Compound & Space group & Method & Result \\
\hline
BiIn$_{3}$Te$_{2}$ & No. 139 & r2SCAN+rVV10 & unit cell volume 358.3 Å³; number of formula units Z 2 \\
CoPd$_{3}$Se$_{6}$ & No. 148 & DFT-PBEsol & unit cell volume (hexagonal axes) 561.9 Å³; number of atoms in the cell 30 \\